| Formula | Space group | Method | Bulk modulus [GPa] |
|---|---|---|---|
| TiWN2 (titanium tungsten nitride) | P4/mmm | r2SCAN | 340 |